Calculated properties

| formula | symmetry | theory | energy above the convex hull [meV per atom] | cohesive energy of the solid [eV per atom] | N(EF) [per eV per atom] | band-structure Sommerfeld coefficient γ_band [mJ/(mol K²)] | ρ_calc [g/cm³] | spin-orbit-corrected formation energy per atom [eV per atom] |
|---|---|---|---|---|---|---|---|---|
| Bi2InZnBa | C2/m | r2SCAN+rVV10 | 120 | 2.73 | 0.26 | 3.00 | 7.39 | -0.396 |